Calculated properties

Q: What does r2SCAN give for Co and Cu on each other's sites in Sr2Cu2CoO2S2 in I4/mmm (charge: 0)?
A: The swap energy ΔE_swap for two nearby atoms is 0.84 eV.

Q: What does r2SCAN give for Ba and Ge on each other's sites in BaGe2P2 in P42mc, No. 105 (charge: 0)?
A: The swap energy ΔE_swap for two nearby atoms is 3.99 eV.

Q: What does r²SCAN+U give for Fe and Ti on each other's sites in FeTi2O2(PO4)2 in P21/c (charge: 0)?
A: The swap energy ΔE_swap for two nearby atoms is 1.34 eV.

Q: What does r2SCAN give for Cd and Si on each other's sites in CdSiAsP in I212121 (charge: 0)?
A: The swap energy ΔE_swap for two nearby atoms is 1.81 eV.

Q: What does r2SCAN give for B and Mo on each other's sites in Mo3B2 in P4/mbm, No. 127 (charge: 0)?
A: The swap energy ΔE_swap for two nearby atoms is 7.04 eV.